DFT results

compound; space group; functional; remark; total magnetic moment per formula unit [μB]
orthorhombic UFeSi; #62; r2SCAN; the magnetic order is undecided; 0.53